Simulation summary

When Sc5Zr4 [No. 139] is calculated with r²SCAN, the number of electrons per f.u. not assigned to any atom is 0.31. When ordered MgSe0.5S0.5 [No. 26] is calculated with evGW0@r²SCAN, the theoretical smallest direct gap is 5.013 eV and the median of the optical transition energies is 8.638 eV. When MgPd3Al6 [No. 11] is calculated with r²SCAN, the reflectance at a wavelength of 450 nm is 56 %, the reflectance at a wavelength of 550 nm is 56 %, the reflectance at a wavelength of 633 nm is 57 % and the reflectance at a wavelength of 650 nm is 57 %. When N_O in Hf3GeO8 [No. 121] (lattice site 8i, frac. coords [0.21, 0.21, 0.41]) is calculated with HSE06, the trap level E_t − E_v (3+/2+) is 1.37 eV and the trap depth E_c − E_t (3+/2+) is 5.01 eV. We ran PBEsol on ordered Cd0.75Zn0.25S0.25Te0.75 [No. 160] ((11-20)-plane biaxial strain: +1.5%) and found that its volume is 30.6 Å³/atom. We ran HSE06 on Li3TlTiS4 [P-43m] and found that its theoretical band gap is 3.60 eV. We ran r²SCAN+U+rVV10 on CsTlFeBr4 [No. 11] and found that its absolute local spin moment on Fe including SOC is 3.52 Bohr magnetons. When U4CoGa12 [No. 229] is calculated with r²SCAN, the principal EFG component V_zz at the Co site is 0.00 ×10²¹ V/m². When interstitial O in amorphous La2Si2O7 (mean over sites) is calculated with HSE06 (remark: this method missed its lab check; a learned potential made the glass), the vertical charge transition level above the VBM, charge -1 to -2 is 4.02 eV and the vertical transition level (-1 → -2), depth below the conduction band minimum is 1.87 eV. We ran r²SCAN on Na2Cd2PoO6 [No. 12] and found that its electron band mass is 0.44 m0. We ran PBEsol on LiAgIn2 [No. 225] and found that its lowest zone-center optical phonon frequency (negative if imaginary) is 101.0 cm^-1. When Pd6NiBi [P4/mmm] (+1% uniaxial strain along [001]) is calculated with MS-B86bl, the electronic density of states near the Fermi level (within about 0.2 eV) is 1.144 states/eV per atom, the spin polarization near the Fermi level is -34.94 % and the highest spin magnetic moment among all atomic sites is 1.137 Bohr magnetons. We ran r²SCAN on Mg2Au2Al [No. 12] (remark: doubtful: the k-mesh, or the interpolation on it, may be too coarse) and found that its highest phonon frequency at q = 0 for the cell used in the calculation is 360.2 cm^-1. When HfS2 [P21/m] is calculated with r²SCAN+SOC, the intrinsic electrical conductivity in the most conductive direction divided by the relaxation time at 900 K is 0.0016 ×10¹⁸ per Ω m s, the second-largest principal value of intrinsic σ/τ at 900 K is 0.00078 ×10¹⁸ per Ω m s and the undoped σ/τ along the least conducting axis at 900 K is 0.00052 ×10¹⁸ per Ω m s. When CaIn2SnCl6 [R3] is calculated with r²SCAN+rVV10, the effective mass of conduction electrons within the a–b plane is 4.5 m0 and the electron effective mass along [001] is 0.70 m0. We ran r²SCAN on Ho2ZnS4 [No. 62] and found that its frequency ω of the strongest infrared-active mode is 202 cm^-1, its integrated molar absorption coefficient of the strongest IR band is 651 km/mol, its combined IR intensity of all vibrational modes is 3065 km/mol and its highest LO frequency of the IR-active modes is 368 cm^-1. When Ba3FeBi2O9 [No. 164] (applied [11-20]–[1-100] shear of +4.5%) is calculated with PBEsol, the electronic density of states near the Fermi level (within about 0.4 eV) is 0.185 states/eV per atom, the spin polarization near the Fermi level is -36.68 %, the highest spin magnetic moment among all atomic sites is 2.613 Bohr magnetons, the total energy per atom referenced to zero strain is 5.445 meV/atom and the shear stress is 2.595 GPa. We ran r²SCAN on Ti6O11(OH)2 [No. 12] and found that its phonon cutoff frequency is 3596 cm^-1, its highest longitudinal-optic mode frequency at the Brillouin zone centre is 3595 cm^-1, its phonon band center is 512 cm^-1, its equivalent Debye temperature for the first phonon frequency moment is 982 K, its widest gap in the phonon density of states is 2500 cm^-1 and its zero-point energy is 95.2 meV/atom. We ran r²SCAN on the beta-Mg2V2O7(001) surface (top layer O, then O, Mg and V) and found that its surface energy γ is 0.66 J m-2. When N_O in sodalite-type Ca4Al6O13 (at (0.14, 0.14, 0.41), Wyckoff 24g, synthesis conditions most conducive to this defect) is calculated with r²SCAN with HSE06 band edges, the charge-state 0 formation energy (E_F at the VB maximum) is 2.33 eV and the charge-state -1 formation energy (E_F at the VB maximum) is 5.76 eV. We ran r²SCAN+U on Mg3IrW4O16 [No. 13] and found that its formation energy from the elements is -2.31 eV atom⁻¹. We ran r²SCAN on Fe2CuAl [No. 139] and found that its unscreened free-electron (Drude) plasma energy is 6.10 eV, its minimum unscreened ħω_p over polarizations is 5.87 eV, its lowest plasmon excitation energy is 17.30 eV, its Q_LSP (−ε′/ε″) at 633 nm is 0.42, its α_s (opaque sample) is 36 % and its VLT (10 nm film) is 30 %. When Al2Si2O7 [C2/c] (temperature: 300, grain: 1000) is calculated with r²SCAN, the largest principal value of the r2SCAN BTE lattice thermal conductivity tensor at room temperature is 23.39 W/m·K, the average lattice thermal conductivity κ_L at room temperature without isotope scattering (Boltzmann transport equation, r2SCAN) is 21.44 W/m·K, the four-phonon contribution to the total scattering rate of heat-carrying phonons at room temperature (BTE, r2SCAN) is 8.9 %, the mean free path above which phonons carry half of the heat at room temperature (Boltzmann transport, r²SCAN) is 132.2 nm, the lattice thermal conductivity along the a axis at room temperature from the Boltzmann transport equation with r2SCAN is 21.37 W/m·K and the b-axis lattice thermal conductivity at room temperature from the Boltzmann transport equation with r2SCAN is 19.45 W/m·K. We ran r²SCAN+rVV10 on Ca4Cu3Sb8 [No. 115] and found that its avg. Bader charge (Ca) is 1.39 e, its avg. Bader charge (Cu) is -0.20 e and its avg. Bader charge (Sb) is -0.62 e. When CsInBr3 [No. 2] is calculated with r²SCAN+rVV10 shifted to the HSE06 gap, the index of refraction at 29° to the b-axis for a wavelength of 589 nm is 1.83, the n(589 nm) at 39° from c is 1.84 and the n(589 nm) at 53° from c is 1.95. We ran r²SCAN+rVV10 on Ba2OTe [No. 129] (at T = 300 K) and found that its median group velocity of heat-carrying phonons along the direction of highest thermal conductivity is 1.4 km/s and its median τ of heat-carrying phonons along the κ_max direction is 9.9 ps. When Na3Ca3ReO8 [No. 166] is calculated with r²SCAN, the volume is 14.0 Å³/atom. When LaAgAuGe2 [No. 119] is calculated with r²SCAN, the unscreened free-electron (Drude) plasma energy is 4.46 eV, the lowest plasmon excitation energy is 12.91 eV, the α_s (opaque sample) is 45 %, the VLT (10 nm film) is 27 %, the width of the hyperbolic region is 0.00 eV and the average interband dielectric loss factor ε″ over the 800–2500 nm band is 30. We ran r²SCAN with the coupling to phonons on YZr3N4 [No. 221] and found that its γ (r2SCAN, with SOC correction if any) is 9.08 mJ/(mol K²). We ran HSE06 on a Si_Ge-As_Ge pair in rutile GeO2 [No. 136] and found that its μ_spin(q = +1) is 0 Bohr magnetons and its μ_spin(q = -1) is 0 Bohr magnetons. When K2ThCl6 [C2/c] is calculated with r²SCAN+rVV10, the volume is 27.1 Å³/atom. We ran r²SCAN on Li4MgReO6 [No. 5] and found that its hole effective mass along [010] is 6.0 m0, its hole effective mass at 5 degrees from the direction perpendicular to the bc plane is 13 m0 and its hole mass 5° off the c-axis is 46 m0.